Calculations on a trigonal CaI2(0001)/InSe(0001) (P63/mmc) stack with r2SCAN+rVV10 yield a work of separation of 0.155 J m⁻², a minimum distance across the interface d_min of 3.83 angstrom and an interfacial dipole energy of -0.158 eV.